Computed values

Crystal  Symmetry  System  Method  Remark  Result
cubic IrNbO6Pb2  Fm-3m, #225  -  BLYP  -  shear modulus (Hill average) 46.64 GPa; Young's modulus (Hill average) 127.8 GPa; elastic constant C11 271.0 GPa; elastic constant C12 111.3 GPa; elastic constant C44 32.03 GPa
tetragonal P5Rh6Sr2  I4/mmm, #139  -  r2SCAN  -  electrons per atom (filled shells, Rh 4d) 8.2; band centre from the Fermi level (filled shells, Rh 4d) -3.64 eV; electrons per atom (filled shells, P 3p) 3.7; band centre from the Fermi level (filled shells, P 3p) -4.85 eV
tetragonal Ga5IrTi  P4/mmm, #123  -  PBEsol  -  lowest optical phonon at the zone centre (negative if imaginary) 91.94 cm⁻¹
rhombohedral Cd2Mg4S5Se  R3m, #160  -  LDA+U  -  hole mass (harmonic mean over directions) 0.571 m_e
scheelite-type lanthanum arsenate  -  pressure: 1.5 GPa  r2SCAN  without LO-TO splitting  highest zone-center phonon 837 cm⁻¹
orthorhombic CNiZr3  Cmcm, #63  -  r2SCAN  -  permittivity at 633 nm (ε1) -4.9; permittivity at 633 nm (ε2) 20
trigonal ordered Hf0.25Zr0.75P  P-3m1, #164  -  vdW-DF-cx  -  density of states within about 0.4 eV of the Fermi level 0.304 states/eV per atom
hexagonal Cs2O3Os  P63/mmc, #194  -  r²SCAN+rVV10 shifted to the HSE06 gap  -  onset of direct absorption at 1 per μm 3.20 eV; computed onset above band gap 0.00 eV; onset of direct absorption at 10 per μm 3.22 eV; direct absorption at 589 nm 0.00 per μm; efficiency of an ideal solar cell 0.5 μm thick by direct absorption 0.8 %
hexagonal Ag3Mg  P63/mmc, #194  (0001) surface plane, slab thickness = 7.1 Å  PBEsol  -  density of states within about 0.2 eV of the Fermi level 0.388 states/eV per atom
rhombohedral Au2BiTe  R-3m, #166  -  r²SCAN+rVV10  -  colour CIELAB (L*) 88; colour CIELAB (a*) 1; colour CIELAB (b*) 0.00; colour CIELAB (C*) 1
rhombohedral Gd6O12Os  R-3, #148  gadolinium-155 Mössbauer spectra  r2SCAN  -  isomer shift against a source in SmPd3 (Gd) 0.52 mm/s
monoclinic CN3Ti8  C2/m, #12  -  r2SCAN  -  electrons per atom (filled shells, Ti 3d) 2.7; band centre from the Fermi level (filled shells, Ti 3d) -1.97 eV; electrons per atom (filled shells, C 2p) 3.4; band centre from the Fermi level (filled shells, C 2p) -3.58 eV; electrons per atom (filled shells, N 2p) 4.2; band centre from the Fermi level (filled shells, N 2p) -5.23 eV
monoclinic As3Be2Ge2P  C2, #5  holes in the valence band  r²SCAN with spin–orbit coupling  The undoped crystal's own electrons and holes change the coefficient by 10 μV/K or more up to 10¹⁸ per cm³ at 900 K, and the second set's often at heavier doping and lower temperature too. Those values hang on the gap, and on giving electrons and holes the same relaxation time. r2SCAN usually makes a gap too narrow. HSE06 gives these bands a gap of 1.24 eV  highest power factor over relaxation time (300 K) 8.7 ×10¹⁰ W/(m K² s); highest power factor over relaxation time (600 K) 31 ×10¹⁰ W/(m K² s); highest power factor over relaxation time (900 K) 60 ×10¹⁰ W/(m K² s)
rhombohedral AuIn4Rh2  R-3m, #166  -  r2SCAN  -  plasma frequency 5.01 eV; rms Fermi velocity 7.09 ×10⁵ m/s; resistivity times mean free path 14.6 ×10⁻¹⁶ Ω m²; lowest plasma frequency 4.14 eV; highest plasma frequency 5.39 eV; resistivity times mean free path along best axis 13.0 ×10⁻¹⁶ Ω m²
In5GaS8  I-4  +2% uniaxial strain along [110], other dimensions held  r²SCAN+D3(BJ)-ATM  -  density of states within about 0.4 eV of the Fermi level 0.250 states/eV per atom; energy relative to the unstrained cell 2.523 meV/atom; uniaxial stress, positive in tension 1.673 GPa
tetragonal C4H6HgN8  I41/a, #88  -  HSE06  -  computed band gap 5.4 eV
monoclinic CrSeTe3V2  Cm, #8  -  r2SCAN  -  mean Bader basin volume (Cr) 12.2 Å³; mean Bader basin volume (V) 12.1 Å³; mean Bader basin volume (Te) 33.5 Å³; mean Bader basin volume (Se) 27.6 Å³
GdMg2Ir  Cmcm  -  r²SCAN+rVV10  -  bulk modulus 75 GPa
orthorhombic B4RuYb  Pbam, #55  -  r2SCAN  -  states at Fermi level with spin-orbit coupling 0.66 per eV per atom
triclinic C12H18BBrN3P  P-1, #2  -  r²SCAN+rVV10  -  electrons per atom (filled shells, C 2p) 3.0; band centre from the valence band top (filled shells, C 2p) -4.65 eV; electrons per atom (filled shells, H 1s) 0.7; band centre from the valence band top (filled shells, H 1s) -4.74 eV; electrons per atom (filled shells, B 2p) 2.8; band centre from the valence band top (filled shells, B 2p) -1.68 eV
monoclinic Ag2HgS2Se2Sn  C2, #5  (001) surface plane, a half-occupied layer of Hg termination above Se  r²SCAN+rVV10  -  mean surface energy 0.40 J/m²; mean tensile surface stress averaged over directions 0.2 N/m
Cd4SeF6  R-3m  -  r²SCAN shifted to the HSE06 gap  -  computed onset above band gap 0.02 eV; onset of direct absorption at 10 per μm 3.27 eV; direct absorption at 589 nm 2.2 per μm; efficiency of an ideal solar cell 0.5 μm thick by direct absorption 29.8 %
tetragonal GaIrPdTi  I-4m2, #119  -  r2SCAN  -  electrons per atom (filled shells, Ti 3d) 2.8; band centre from the Fermi level (filled shells, Ti 3d) -2.79 eV; electrons per atom (filled shells, Ir 5d) 8.0; band centre from the Fermi level (filled shells, Ir 5d) -3.37 eV; electrons per atom (filled shells, Pd 4d) 9.2; band centre from the Fermi level (filled shells, Pd 4d) -4.25 eV
monoclinic Al5Ti  C2/m, #12  -  PBEsol  -  density of states within about 0.2 eV of the Fermi level 0.698 states/eV per atom